Calculated properties

RhGe$_2$ in Fm-3m | SCAN | volume per atom 16.7 Å3/atom